DFT results

| Compound | Symmetry | Method | Remark | Imaginary refractive index (193 nm) |
|---|---|---|---|---|
| orthorhombic Cs4Ge2Cl4IBr3 | Amm2 | r2SCAN meta-GGA | doubtful | 0.633 |